crystal, space group, functional, result
Ti2Nb3Ru5, P4/mmm, vdW-DF3-opt1, unit cell volume (Z = 1) 150.1 Å³
RuIrGeSi, Cmmm, optPBE-vdW, cell volume V (16 atoms) 225.1 Å³
NbV2, I41/amd, MS-PBEl, unit-cell volume (12 atoms) 180.7 Å³; volume per atom 15.06 Å³
Ba7Hf4O15, I4/mmm, r2SCAN+rVV10, unit cell volume (Z = 2) 843.4 Å³
NbCrSi, P-62m, TPSS, cell volume V (9 atoms) 124.3 Å³
Cu3SbTe4, I-42m, r2SCAN meta-GGA, cell volume V (Z = 2) 446.4 Å³
In3RhRuNiZr3, P-6, r2SCAN meta-GGA, unit cell volume 166.9 Å³; number of atoms in the cell 9
TaAsP, Cm, r2SCAN meta-GGA, unit cell volume (Z = 4) 203.8 Å³